Simulation summary

According to r2SCAN, hexagonal WC (P-6m2) (+1.6% uniaxial strain along [0001]) has a lowest optical phonon frequency at Γ (imaginary shown as negative) of 534.5 cm^-1.
According to r2SCAN, Na2Ge2S5 (Cmcm) has a heat capacity per unit mass at constant volume and 298 K of 0.577 J/g·K.
According to r2SCAN+rVV10, ZnAl<sub>2</sub>Te<sub>3</sub>Se (P1) has a band gap pressure coefficient of 23.3 meV/GPa, a theoretical volumetric deformation potential of the energy gap of -0.91 eV and a hydrostatic bulk modulus of 38.9 GPa.
At the HSE06+SOC level, the In<sub>0.0625</sub>Al<sub>0.875</sub>Ga<sub>0.0625</sub>As–In<sub>x</sub>Ga<sub>1−x</sub>P (x = 0.125) heterointerface, coherently strained to (001)-oriented GaAs shows a conduction-band edge of the second layer above that of the first layer of -0.039 eV, a valence-band edge of the first layer above that of the second layer of -0.131 eV, a theoretical band gap E<sub>g</sub> of the first layer of 1.917 eV and a theoretical band gap E<sub>g</sub> of the second layer of 1.747 eV.
At the PBEsol level, RhPb<sub>2</sub> (I4/mcm) shows a lowest optical phonon frequency at Γ (imaginary shown as negative) of 67.74 cm^-1.
According to r2SCAN, a TiCoPt(112) slab (I4mm) has a surface energy of 2.03 J m-2.
At the r2SCAN+rVV10 level, non-crystalline As<sub>10</sub>Sb<sub>21</sub>Se<sub>69</sub> (at.%) (remark: a learned potential made the glass; this method failed its lab check; its conductivities tend to be low) shows a k<sub>AF</sub> (T = 600 K) of 0.158 W/mK.
According to HSE06, In2AlP2As (P-3m1) has a lowest optical phonon frequency at Γ (imaginary shown as negative) of 58.49 cm^-1.
At the r2SCAN+rVV10 level, Ra<sub>2</sub>PoSe<sub>2</sub> (I4/mmm) shows a shortest Po–Se distance of 2.92 Å and a shortest Ra–Se distance of 3.32 Å.
According to r2SCAN, Mg5CdS6 (C2/m) (at 300 K) has a Λ<sub>median</sub> of heat-carrying phonons of 22 nm, a median velocity of the phonons responsible for heat conduction of 3.4 km s⁻¹ and a median relaxation time τ of the heat carriers of 6.2 ps.
At the r2SCAN level, a neutral N vacancy in Ca19In8N7 (Fm-3m) (site 24e at 0.17 0 0, N-rich) shows a formation energy before relaxation of 3.65 eV.
At the r2SCAN+rVV10 with HSE06 band edges level, a Si<sub>Al</sub> center in Sr<sub>2</sub>YAlTe<sub>5</sub> (Cmc2<sub>1</sub>) (defect formation energy minimized over growth conditions) shows a defect formation energy E^f for a mid-gap Fermi level of 0.59 eV.
According to r2SCAN, YRu (Pm-3m) has a λ<sub>ep</sub> of 0.214 and an electron MFP at 300 K of 16.18 nm.
At the r2SCAN level, MgSn (R-3m) shows a density of states at the Fermi level of 0.26 per eV per atom.
According to r2SCAN+rVV10, C<sub>15</sub>H<sub>12</sub>MoN<sub>2</sub>O<sub>6</sub> (P-1) has an electron effective mass along the a axis of 13 m_0.
At the r2SCAN level, RaSiH<sub>6</sub> (R-3m) shows an average net Bader charge per Ra atom of 1.54 e, an average net Bader charge per Si atom of 2.81 e and an average net Bader charge per H atom of -0.72 e.
According to r2SCAN, Pd<sub>3</sub>Ge (Pnma) has an imaginary part of the interband dielectric function at 0.5 eV of 66, an imaginary part of the interband dielectric function at 0.75 eV of 63, an imaginary part of the interband dielectric function at 1 eV of 52, an imaginary part of the interband dielectric function at 1.25 eV of 39, an imaginary part of the interband dielectric function at 1.5 eV of 29 and an imaginary part of the interband dielectric function at 2 eV of 22.
According to r2SCAN, a Chevrel-type CdMo<sub>6</sub>S<sub>8</sub>(01-12) slab (terminated by S over S and Mo) has a direction-averaged surface stress (tensile positive) of 0.5 N/m.
At the PBEsol level, Ba2SrFeO6 (I4/m) shows a N(E) within ~0.2 eV of E<sub>F</sub> of 0.482 states/eV per atom, a degree of spin polarisation around E<sub>F</sub> of -97.12 % and a maximum spin magnetic moment on a single atom of 2.278 μB.
According to HISS+SOC, the (001) surface of LiCdBO3 (P-1) (11.0 Å film) has a surface electron affinity χ of 2.32 eV.
At the r2SCAN level, a random alloy of Mg0.75Zn0.25WO4 (P2/c) shows a ΔE<sub>f</sub> of -2.53 eV per atom.
According to r2SCAN+rVV10 shifted to the HSE06 gap, Yb(OH)<sub>2</sub>Cl (P2<sub>1</sub>/m) has a refractive index n at 35° from [100] (λ = 589 nm) of 1.76, an index of refraction for b-polarized light (589 nm) of 1.82 and a RI at 589 nm (19° from the c axis) of 1.83.
At the r2SCAN level, CoRhSn<sub>4</sub> (C2/c) shows a density of states at the Fermi level of 0.29 per eV per atom.
According to r2SCAN+U shifted to the HSE06 gap, K<sub>2</sub>Ni(NO<sub>3</sub>)<sub>4</sub> (Cc) has a n(0) of 1.59, an ε<sub>∞</sub> of 2.54, a refractive index at a wavelength of 589 nm of 1.61, a long-wavelength birefringence of 0.049, a birefringence at a wavelength of 589 nm of 0.051 and an Abbe number V<sub>d</sub> of 38.
At the r2SCAN+U level, BiCrTiO<sub>6</sub> (P4<sub>2</sub>nm) (T = 600 K) shows a κ<sub>lat</sub> of 4.7 W/mK, a monoisotopic lattice thermal conductivity of 4.7 W/mK, a lattice thermal conductivity at a grain size of 100 nm of 3.5 W/mK, a lattice thermal diffusivity of 1.4 mm²/s, a constant-volume volumetric heat capacity ρc_v of 3.37 MJ/(m³ K) and an anharmonic phonon line width in % of frequency (heat-capacity-weighted average) of 3.8.
According to r2SCAN, Ac2MgRhO6 (P21/c) has a Drude plasma frequency of 0.50 eV, an rms band velocity at the Fermi level of 0.92 ×10⁵ m/s, a product of resistivity and mean free path of 195 ×10⁻¹⁶ Ω m², a ħω_p,min of 0.47 eV, a largest principal value of ω<sub>p</sub> of 0.54 eV and a ρ<sub>0λ</sub> along the best axis of 171 ×10⁻¹⁶ Ω m².
According to HSE06, LaFe2Ge2 (I4/mmm) (+1.6% uniaxial strain along [100]) has a N(E) within ~0.2 eV of E<sub>F</sub> of 0.323 states/eV per atom, a strain-induced change in total energy of 3.073 meV atom⁻¹ and a uniaxial tensile stress (negative in compression) of 3.645 GPa.
According to r2SCAN+rVV10, Ce<sub>4</sub>PSe<sub>3</sub> (Cmmm) has a magnetization M of 0.00 μB per atom.
According to HSE06, RhGeS (P2<sub>1</sub>) has a theoretical minimum direct energy gap of 1.20 eV and a theoretical energy gap including spin-orbit interaction of 0.95 eV.
At the r2SCAN level, CrRh<sub>12</sub>Zn<sub>3</sub> (P4/mmm) shows a number of electrons in occupied 3d states per Cr atom of 4.9, an occupied Cr 3d band center relative to the Fermi level of -2.38 eV, a number of electrons in occupied 4d states per Rh atom of 8.3, an occupied Rh 4d band center relative to the Fermi level of -2.69 eV, a number of electrons in occupied 3d states per Zn atom of 10 and an occupied Zn 3d band center relative to the Fermi level of -7.10 eV.
According to r2SCAN, Al<sub>2</sub>(SeO<sub>3</sub>)<sub>3</sub> (P6<sub>3</sub>/m) (T = 600 K) has a lattice thermal conductivity along the a axis of 1.5 W/mK, a κ<sub>ph</sub> ∥ b of 1.5 W/mK and a lattice thermal conductivity κ<sub>l</sub> in the c direction of 5.6 W/mK.
According to r2SCAN, IrPd (Pmmn) has a Drude plasma frequency of 5.84 eV, an rms band velocity at the Fermi level of 4.09 ×10⁵ m/s, a product of resistivity and mean free path of 6.60 ×10⁻¹⁶ Ω m², a ħω_p,min of 5.02 eV, a largest principal value of ω<sub>p</sub> of 6.38 eV and a ρ<sub>0λ</sub> along the best axis of 5.88 ×10⁻¹⁶ Ω m².